## 3R-NbSe₂, Se vacancy hopping, path: the easiest that leads in all three directions
r²SCAN+rVV10 on a learned potential's paths results
migration barrier in all three directions: 3.27 eV

## hcp Hf [P63/mmc], Hf migration by the vacancy mechanism, path: the easiest that leads in all three directions
r²SCAN on a learned potential's paths results
migration barrier in all three directions: 1.13 eV

## orthorhombic HfTiZn₂In [Amm2, No. 38], diffusion of interstitial Zn, path: the easiest that leads in all three directions
r²SCAN on a learned potential's paths results
migration barrier in all three directions: 1.76 eV

## hexagonal Y₂RhSi₃ [P6₃/mmc, No. 194], diffusion of interstitial Si, path: the easiest that leads in all three directions
r²SCAN on a learned potential's paths results
migration barrier in all three directions: 1.52 eV

## stannite Cu2CdSnS4 [I-42m], Cu migration by the vacancy mechanism, charge: 1, path: the easiest that leads in all three directions
r²SCAN on a learned potential's paths results
migration barrier in all three directions: 1.30 eV

## orthorhombic CuZrTiSe₄ [Imma, No. 74], Cu vacancy hopping, path: the easiest that leads in all three directions
r²SCAN on a learned potential's paths results
migration barrier in all three directions: 0.69 eV